{"formula": "tetragonal SrCaEr6Ir14Si14", "sg": "P4mm, tetragonal", "xc": "r2SCAN", "unit-cell volume [Å³]": 614.5, "number of formula units Z": 1}
{"formula": "tetragonal CO2", "sg": "P42/mnm, tetragonal", "xc": "r²SCAN+D4", "unit-cell volume [Å³]": 84.26, "number of atoms in the cell": 6}
{"formula": "Cs2NiTe3", "sg": "P21/m", "xc": "r²SCAN+rVV10", "unit-cell volume [Å³]": 462.1, "number of atoms in the cell": 12}
{"formula": "Cd2SSe", "sg": "Pm", "xc": "Stillinger-Weber (force field)", "unit-cell volume (16 atoms) [Å³]": 419.7}